{"compound": "antimony telluride", "space_group": "R-3m, No. 166", "method": "LDA", "unit cell volume (hexagonal axes, 15 atoms) [Å³]": 470.0, "volume per atom [Å³]": 31.34}
{"compound": "VMo3Cr4", "space_group": "Pmmm", "method": "r²SCAN", "unit cell volume (Z = 1) [Å³]": 107.6}
{"compound": "titanium niobium silicide TiNb2Si2", "space_group": "P4/mbm, No. 127", "method": "GGA-PBEsol", "unit cell volume [Å³]": 152.8, "number of atoms in the cell": 10}
{"compound": "magnesium cadmium oxide Mg2CdO3", "space_group": "I4/mmm, No. 139", "method": "PET-OMat-S+D3(BJ) (machine-learned potential)", "unit cell volume [Å³]": 131.6, "number of formula units Z": 2, "volume per atom [Å³]": 10.97}
{"compound": "MgAg2GeSe4", "space_group": "I-42m", "method": "MACE-MPA-0 (machine-learned potential)", "unit cell volume [Å³]": 429.3, "number of formula units Z": 2, "volume per atom [Å³]": 26.83}
{"compound": "gadolinium oxide", "space_group": "R-3c, No. 167", "method": "r²SCAN", "unit cell volume (hexagonal axes, Z = 6) [Å³]": 459.0}
{"compound": "gold niobium selenide Au3NbSe4", "space_group": "P-43m, No. 215", "method": "GGA-PBE", "unit cell volume (Z = 1) [Å³]": 229.7}
{"compound": "ZrCu intermetallic", "space_group": "P4/nmm, No. 129", "method": "GGA-PBEsol", "unit cell volume (4 atoms) [Å³]": 67.35}